Compound & Symmetry & Theory & Result \\
\hline
rhombohedral TiAs$_{2}$S$_{6}$ & R3, no. 146 & r2SCAN+D3(BJ) & unit cell volume (hexagonal axes, Z = 3) 635.9 Å³ \\
tetragonal LiZn$_{2}$ScO$_{4}$ & I$\bar{4}$2m, no. 121 & r2SCAN meta-GGA & unit cell volume 191.8 Å³; number of formula units Z 2 \\
W3Sn & Pm-3n & DFT (PBEsol) & unit cell volume (8 atoms) 132.1 Å³ \\
RhSb & P213 & DFT (PBEsol) & unit cell volume 144.3 Å³; number of atoms in the cell 8; volume per atom 18.03 Å³ \\
tetragonal ordered CoSi$_{0.5}$Ge$_{0.5}$ & P4/mmm, no. 123 & DFT (PBEsol) & unit cell volume 44.86 Å³; number of atoms in the cell 4 \\
Ti4ZnInC2 & P-6m2 & r2SCAN meta-GGA & unit cell volume (8 atoms) 115.0 Å³ \\
cubic Ca$_{2}$Ta$_{2}$O$_{7}$ & Fd$\bar{3}$m, no. 227 & r2SCAN+SOC & unit cell volume (Z = 8) 1135 Å³ \\
tetragonal ZrTaAl$_{2}$ & P4/mmm, no. 123 & r2SCAN meta-GGA & unit cell volume (4 atoms) 71.05 Å³ \\
SnZn3Te4 & P4/mmm & MACE-MPA-0 (machine-learned potential) & unit cell volume (Z = 1) 210.9 Å³ \\
tetragonal SnSb & P4/mmm, no. 123 & DFT (PBE) & unit cell volume (2 atoms) 59.36 Å³ \\
AgAu3In4O8 & Imm2 & r2SCAN meta-GGA & unit cell volume (Z = 2) 474.2 Å³ \\
monoclinic Y$_{4}$CPSe$_{2}$ & P2/m, no. 10 & r2SCAN meta-GGA & unit cell volume 175.0 Å³; number of formula units Z 1 \\
tetragonal PdPtAl$_{4}$ & P4/mmm, no. 123 & PET-OMAD-S (machine-learned potential) & unit cell volume (Z = 1) 102.3 Å³ \\
GaZr4N4 & R3m & r2SCAN meta-GGA & unit cell volume (hexagonal axes, 27 atoms) 359.9 Å³ \\
rhombohedral CsNaCd$_{3}$S$_{4}$ & R3m, no. 160 & r2SCAN meta-GGA & unit cell volume (hexagonal axes) 725.0 Å³; number of atoms in the cell 27 \\
trigonal HfW$_{2}$CN$_{2}$ & P3m1, no. 156 & PET-OMat-S (machine-learned potential) & unit cell volume (Z = 1) 65.52 Å³; volume per atom 10.92 Å³ \\